Simulation summary

With r²SCAN+rVV10, we obtain for Au5GaP [P4/mmm] a cell volume V (Z = 1) of 122.7 Å³.